Simulation summary

Task: estimate the hybrid DFT (HSE06) result for the (10-1) surface of Rb4Fe2O5 in C2/c (ending in Rb over half a plane of O and Rb2Fe2O3, from the bulk band edges).
Answer: surface ionization potential 4.04 eV